Computed values

With GGA-PBEsol, we obtain for RaS2 (C2/c) (+0.8% isotropic strain within the (001) plane) a lowest optical phonon at the zone centre (negative if imaginary) of 51.37 cm⁻¹. Calculations on LaPtZn2 (Cmcm) with r²SCAN yield a field gradient Vzz (La) of 8.33 ×10²¹ V/m², a quadrupole coupling size (La) of 41.5 MHz, a highest NQR line (La) of 8.87 MHz and a field gradient's asymmetry (Zn) of 1. With r²SCAN, we obtain for Y11Ni4In9 (Cmmm) a bulk modulus of 70 GPa. Calculations on Cs2NaRuCl6 (P-3m1) with r2SCAN+rVV10 yield an electrons per atom (filled shells, Cs 5p) of 6.0, a band centre from the valence band top (filled shells, Cs 5p) of -7.62 eV, an electrons per atom (filled shells, Ru 4d) of 6.6, a band centre from the valence band top (filled shells, Ru 4d) of -2.35 eV, an electrons per atom (filled shells, Cl 3p) of 5.5 and a band centre from the valence band top (filled shells, Cl 3p) of -3.12 eV. With GGA-PBEsol, we obtain for a MgCuInTe3(010) slab (Cm) (thickness t = 6.6 Å) a surface energy of 0.37 J/m². Calculations on Tl3ScSb2Se6 (C2/m) with r2SCAN+rVV10 yield an energy above hull of 1 meV/atom, a cohesive energy of 3.50 eV/atom, a density of 6.94 g/cm³ and a formation energy with spin-orbit coupling of -0.706 eV/atom. With r²SCAN, we obtain for ZnPdRh2O6 (Cmmm) an absorption of a small sphere in water (400 to 700 nm) of 8.6 μm²/μm³ and an absorption of a small sphere in water (700 to 1350 nm) of 8.9 μm²/μm³. With r2SCAN+U, we obtain for murdochite-type Ni6MnO8 (Fm-3m) (remark: the magnetic order is undecided) a magnetic moment of 0.20 μB per atom.